the YCuS2(100) surface (#62) was studied in r²SCAN, where its E_surf equals 0.6 J m⁻².
Within PET-OMat-S (machine-learned potential), the NpAsS(100) surface (#129) (slab thickness = 5.7 Å) is found to have an E_surf of 1.1 J m⁻².